DFT results

Pb<sub>4</sub>Sr<sub>2</sub>Te<sub>5</sub>S [C2/m] by MACE-MPA-0 (machine-learned potential) -> unit cell volume 835.1 Å³, number of formula units Z 2
tin germanide (Sn<sub>3</sub>Ge<sub>5</sub>) [P3m1] by GFN1-xTB (tight binding) -> unit cell volume (8 atoms) 220.4 Å³, volume per atom 27.55 Å³
NiCuIn intermetallic [P3m1] by SevenNet-0 (machine-learned potential) -> unit cell volume 174.8 Å³, number of atoms in the cell 12, volume per atom 14.57 Å³
V<sub>2</sub>Pd intermetallic [Fd-3m] by r²SCAN -> unit cell volume (Z = 8) 326.9 Å³, volume per atom 13.62 Å³
lutetium bismuth fluoride (LuBiF<sub>6</sub>) [P-6] by HSE06 -> unit cell volume (8 atoms) 112.7 Å³
Ag2ZnGeS3Te [Cm] by r2SCAN+SOC -> unit cell volume 373.7 Å³, number of atoms in the cell 16
calcium mercury oxide (CaHg<sub>2</sub>O<sub>3</sub>) [C2] by r²SCAN -> unit cell volume (Z = 8) 808.8 Å³
lanthanum nickel silicide (LaNi<sub>2</sub>Si) [Pmmn] by r2SCAN+rVV10 -> unit cell volume 137.9 Å³, number of formula units Z 2
B19 IrW by r²SCAN -> unit cell volume 59.48 Å³, number of formula units Z 2, volume per atom 14.87 Å³
TlInCr2O8 [P-3m1] by r²SCAN -> unit cell volume (Z = 1) 203.6 Å³
PtPd intermetallic [I4<sub>1</sub>/amd] by PET-OMAD-S (machine-learned potential) -> unit cell volume (8 atoms) 117.7 Å³, volume per atom 14.71 Å³
Sn<sub>3</sub>VS<sub>4</sub>Te<sub>4</sub> [P3m1] by rVV10 -> unit cell volume 324.2 Å³, number of formula units Z 1